We ran DFT (r2SCAN) on Lu2RuRh (Fm-3m) and found that its imaginary part of the interband dielectric function at 0.5 eV is 28, its imaginary part of the interband dielectric function at 0.75 eV is 37, its imaginary part of the interband dielectric function at 1 eV is 15, its imaginary part of the interband dielectric function at 1.25 eV is 17, its imaginary part of the interband dielectric function at 1.5 eV is 16 and its imaginary part of the interband dielectric function at 2 eV is 8.6.
When Y2WIr3 (P63/mmc) is calculated with DFT (r2SCAN), the imaginary part of the interband dielectric function at 0.5 eV is 53, the imaginary part of the interband dielectric function at 0.75 eV is 16, the imaginary part of the interband dielectric function at 1 eV is 18, the imaginary part of the interband dielectric function at 1.25 eV is 26, the imaginary part of the interband dielectric function at 1.5 eV is 28 and the imaginary part of the interband dielectric function at 2 eV is 22.
When Sn4Ni4Sr3 (Immm) is calculated with DFT (r2SCAN), the imaginary part of the interband dielectric function at 3 eV is 6.0 and the imaginary part of the interband dielectric function at 5 eV is 5.1.
We ran DFT (r2SCAN) on Ni6La12Ge (Im-3) and found that its imaginary part of the interband dielectric function at 0.5 eV is 80, its imaginary part of the interband dielectric function at 0.75 eV is 57, its imaginary part of the interband dielectric function at 1 eV is 47, its imaginary part of the interband dielectric function at 1.25 eV is 36, its imaginary part of the interband dielectric function at 1.5 eV is 26 and its imaginary part of the interband dielectric function at 2 eV is 17.
We ran DFT (r2SCAN) on Zn3MgBa2Si4 (P-4m2) and found that its imaginary part of the interband dielectric function at 0.5 eV is 39, its imaginary part of the interband dielectric function at 0.75 eV is 16, its imaginary part of the interband dielectric function at 1 eV is 11, its imaginary part of the interband dielectric function at 1.25 eV is 8.8, its imaginary part of the interband dielectric function at 1.5 eV is 11 and its imaginary part of the interband dielectric function at 2 eV is 16.
We ran DFT (r2SCAN) on Ca2Au5Zn4 (Immm) and found that its imaginary part of the interband dielectric function at 0.5 eV is 101, its imaginary part of the interband dielectric function at 0.75 eV is 68, its imaginary part of the interband dielectric function at 1 eV is 35, its imaginary part of the interband dielectric function at 1.25 eV is 28, its imaginary part of the interband dielectric function at 1.5 eV is 19 and its imaginary part of the interband dielectric function at 2 eV is 10.
We ran DFT (r2SCAN) on RhHo (Pm-3m) and found that its imaginary part of the interband dielectric function at 3 eV is 8.0 and its imaginary part of the interband dielectric function at 5 eV is 12.
When NaPuBe2H8 (P-3) is calculated with DFT (r2SCAN), the imaginary part of the interband dielectric function at 0.5 eV is 2.0, the imaginary part of the interband dielectric function at 0.75 eV is 3.1, the imaginary part of the interband dielectric function at 1 eV is 2.1, the imaginary part of the interband dielectric function at 1.25 eV is 1.9, the imaginary part of the interband dielectric function at 1.5 eV is 0.46 and the imaginary part of the interband dielectric function at 2 eV is 0.68.
We ran DFT (r2SCAN) on HfZr2Rh2PdAl3 (Amm2) and found that its imaginary part of the interband dielectric function at 0.5 eV is 44, its imaginary part of the interband dielectric function at 0.75 eV is 16, its imaginary part of the interband dielectric function at 1 eV is 26, its imaginary part of the interband dielectric function at 1.25 eV is 32, its imaginary part of the interband dielectric function at 1.5 eV is 30 and its imaginary part of the interband dielectric function at 2 eV is 27.
When Sr2CaPt4Ge3 (P-4m2) is calculated with DFT (r2SCAN), the imaginary part of the interband dielectric function at 3 eV is 9.5 and the imaginary part of the interband dielectric function at 5 eV is 6.3.
When PdIrLa2C (P4/mmm) is calculated with DFT (r2SCAN), the imaginary part of the interband dielectric function at 3 eV is 8.8 and the imaginary part of the interband dielectric function at 5 eV is 8.9.
We ran DFT (r2SCAN) on V3Nb2Ge (P63/mmc) and found that its imaginary part of the interband dielectric function at 0.5 eV is 102, its imaginary part of the interband dielectric function at 0.75 eV is 55, its imaginary part of the interband dielectric function at 1 eV is 45, its imaginary part of the interband dielectric function at 1.25 eV is 39, its imaginary part of the interband dielectric function at 1.5 eV is 36 and its imaginary part of the interband dielectric function at 2 eV is 27.